At the optB86b-vdW level, RuNOF3 (space group Aea2) shows a unit cell volume (24 atoms) of 326.6 Å³ and a volume per atom of 13.61 Å³. According to DFT (PBEsol), NiCo2Si (space group Fm-3m, cubic) has a cell volume of 165.2 Å³ and a number of atoms in the cell of 16. At the TPSS level, Ba2OsAlS6 (space group Fm-3m, cubic) shows a conventional cell volume of 863.2 Å³ and a number of atoms in the cell of 40. At the MS-PBEl level, Mg2ZnCd2O5 (space group Imm2, orthorhombic) shows a unit cell volume of 277.3 Å³, a number of formula units Z of 2 and a volume per atom of 13.87 Å³.